Crystal  Symmetry  Case  Functional  Remark  Formation energy for E_F in the middle of the band gap [eV]
AlGa2N3  Imm2  substitutional magnesium impurity at the gallium site, defect formation energy minimized over growth conditions  r2SCAN with HSE06 band edges  further charges may be stable  0.85